DFT results

We ran r2SCAN+rVV10 with HSE06 band edges on a Cl_O center in Te2O3F2 (P-1) (2i site at (0.01, 0.87, 0.7), under the growth conditions most favorable for the defect) (remark: further charges may be stable) and found that its E_form at the VBM (q = +1) is -1.16 eV.
We ran r2SCAN with HSE06 band edges on an Al_Ge center in Cd2SnGeP4 (I-4) (at the allowed chemical potentials that minimize its formation energy) and found that its E_form at the VBM (q = +1) is 0.90 eV, its E_form at the VBM (q = 0) is 0.90 eV and its E_form at the VBM (q = -1) is 0.93 eV.
When an Al_Mg center in SrMgP3O2N5 (P21/c) (at the allowed chemical potentials that minimize its formation energy) is calculated with r2SCAN with HSE06 band edges (remark: further charges may be stable), the E_form at the VBM (q = +1) is -1.72 eV and the E_form at the VBM (q = -1) is 8.35 eV.
We ran r2SCAN with HSE06 band edges on an Al_Zn center in Mg3ZnS4 (P-43m) (at the allowed chemical potentials that minimize its formation energy) and found that its E_form at the VBM (q = +1) is -2.62 eV, its E_form at the VBM (q = 0) is 1.40 eV and its E_form at the VBM (q = -1) is 5.50 eV.
When a V_B center in Ba2B4Se13 (P21/c) (Wyckoff position 4e (0.48, 0.73, 0.4), at the chemical potential limit most favorable to the defect) is calculated with r2SCAN with HSE06 band edges (remark: further charges may be stable), the E_form at the VBM (q = +2) is 1.50 eV, the E_form at the VBM (q = +1) is 0.78 eV, the E_form at the VBM (q = 0) is 1.47 eV, the E_form at the VBM (q = -1) is 2.53 eV, the E_form at the VBM (q = -2) is 4.25 eV and the E_form at the VBM (q = -3) is 6.54 eV.
We ran r2SCAN with HSE06 band edges on an Y_Au center in Y3Au3Sb4 (I-43d) (at the allowed chemical potentials that minimize its formation energy) and found that its E_form at the VBM (q = +2) is 3.93 eV, its E_form at the VBM (q = +1) is 4.36 eV, its E_form at the VBM (q = 0) is 5.26 eV, its E_form at the VBM (q = -1) is 6.42 eV and its E_form at the VBM (q = -2) is 7.67 eV.
We ran r2SCAN with HSE06 band edges on a Sb_Ge center in wurtz-stannite Ag2CdGeS4 (at the allowed chemical potentials that minimize its formation energy) and found that its E_form at the VBM (q = +1) is -0.19 eV, its E_form at the VBM (q = 0) is 0.95 eV and its E_form at the VBM (q = -1) is 2.30 eV.
When a H_i center in SrY2S4 (Pnma) (at the allowed chemical potentials that minimize its formation energy) is calculated with r2SCAN with HSE06 band edges, the E_form at the VBM (q = +1) is -0.02 eV and the E_form at the VBM (q = -1) is 3.72 eV.
We ran r2SCAN with HSE06 band edges on a V_Sn center in half-Heusler ScAuSn (F-43m) (at the allowed chemical potentials that minimize its formation energy) and found that its E_form at the VBM (q = +2) is 3.25 eV, its E_form at the VBM (q = +1) is 3.00 eV, its E_form at the VBM (q = 0) is 2.92 eV, its E_form at the VBM (q = -1) is 3.02 eV, its E_form at the VBM (q = -2) is 3.50 eV and its E_form at the VBM (q = -3) is 4.04 eV.
We ran r2SCAN with HSE06 band edges on a N_S center in Cu6Zn3As4S12 (R3) (9b site (0.11, 0.36, 0.74), under growth conditions most favorable to the defect) and found that its E_form at the VBM (q = 0) is 2.92 eV and its E_form at the VBM (q = -1) is 2.99 eV.
We ran r2SCAN with HSE06 band edges on Li on Ca's site in Ca2TiO4 (Pnma) (site 4a at 0 0 0, in the growth that favours it most) (remark: further charges may be stable) and found that its E_form at the VBM (q = +1) is 2.59 eV, its E_form at the VBM (q = 0) is 2.11 eV and its E_form at the VBM (q = -1) is 3.56 eV.
We ran r2SCAN+rVV10 with HSE06 band edges on a Ga_Ti center in 1T-titanium(IV) sulfide (at the allowed chemical potentials that minimize its formation energy) (remark: further charges may be stable) and found that its E_form at the VBM (q = +1) is 1.72 eV and its E_form at the VBM (q = -1) is 1.41 eV.
When a F_O center in perovskite yttrium scandate (Wyckoff position 4c at (0.44, 0.25, 0.63), growth conditions giving the defect its lowest formation energy) is calculated with r2SCAN with HSE06 band edges (remark: further charges may be stable), the E_form at the VBM (q = +1) is -4.18 eV and the E_form at the VBM (q = 0) is 1.43 eV.
We ran r2SCAN+rVV10 with HSE06 band edges on F on Te's site in Sr2YAlTe5 (Cmc21) (site 4a at 0 0.5 0.42, in the growth that favours it most) (remark: further charges may be stable) and found that its E_form at the VBM (q = +1) is 0.04 eV and its E_form at the VBM (q = -1) is 3.35 eV.
When Mo on V's site in Zn2VN3 (Cmc21) (in equilibrium with the phases into which the crystal would decompose) is calculated with r2SCAN with HSE06 band edges (remark: further charges may be stable), the E_form at the VBM (q = +1) is -1.40 eV.
We ran r2SCAN with HSE06 band edges on a Si_Ge center in 4H-germanium (Wyckoff position 4e (0, 0, 0.09), at the chemical potential limit most favorable to the defect) and found that its E_form at the VBM (q = 0) is 0.04 eV.
We ran r2SCAN+rVV10 with HSE06 band edges on interstitial Cu in BiCuS2 (Pnma) (in the growth that favours it most) and found that its E_form at the VBM (q = +1) is -0.01 eV, its E_form at the VBM (q = 0) is 1.27 eV and its E_form at the VBM (q = -1) is 3.02 eV.
We ran r2SCAN with HSE06 band edges on a K_Ba center in Ba2Ga6O11 (Pnnm) (4g site at (0.03, 0.15, 0), under growth conditions most favorable to the defect) (remark: further charges may be stable) and found that its E_form at the VBM (q = +1) is 2.16 eV, its E_form at the VBM (q = 0) is 1.27 eV and its E_form at the VBM (q = -1) is 2.48 eV.
We ran r2SCAN+rVV10 with HSE06 band edges on a V_Te center in Cd8Te7Se (F-43m) (4a position (0, 0, 0), optimal growth conditions for forming this defect) (remark: further charges may be stable) and found that its E_form at the VBM (q = +2) is 0.10 eV and its E_form at the VBM (q = 0) is 1.54 eV.
We ran r2SCAN+rVV10 with HSE06 band edges on a N_Te center in AgCuZnSiTe4 (I-4) (at the allowed chemical potentials that minimize its formation energy) and found that its E_form at the VBM (q = 0) is 3.59 eV and its E_form at the VBM (q = -1) is 3.63 eV.
We ran r2SCAN with HSE06 band edges on a Rh_Sb center in Sr2RhSbO6 (P21/c) (at the allowed chemical potentials that minimize its formation energy) (remark: further charges may be stable) and found that its E_form at the VBM (q = -1) is 1.74 eV and its E_form at the VBM (q = -2) is 3.54 eV.
We ran r2SCAN with HSE06 band edges on a V_Cu center in ErCuS2 (Pnma) (at the allowed chemical potentials that minimize its formation energy) and found that its E_form at the VBM (q = 0) is 1.04 eV and its E_form at the VBM (q = -1) is 1.09 eV.
We ran r2SCAN with HSE06 band edges on Al on Zn's site in Ag2ZnSiS4 (Pmn21) (in the growth that favours it most) (remark: further charges may be stable) and found that its E_form at the VBM (q = +1) is -0.43 eV and its E_form at the VBM (q = -1) is 4.45 eV.
We ran r2SCAN with HSE06 band edges on a H_i center in olivine-type calcium orthogermanate (at the allowed chemical potentials that minimize its formation energy) and found that its E_form at the VBM (q = +1) is -2.06 eV and its E_form at the VBM (q = -1) is 5.91 eV.